Computed values

## Al9 Pt4 Sc11 [No. 65]
r2SCAN results
states at the Fermi level: 0.43 per eV per atom

## ZrPtGa [P63/mmc]
HSE06 results
density of states within about 0.2 eV of the Fermi level: 0.497 states/eV per atom